At the r2SCAN level, the 121Sb Mössbauer effect in As1 Ca2 Rh4 Sb3 (P-4m2) shows a mean isomer shift against InSb of 1.72 mm/s. At the r2SCAN+rVV10 level, the 121Sb Mössbauer effect in As1 Sb4 Se3 Y8 (R-3m) shows a mean isomer shift against InSb of 1.65 mm/s.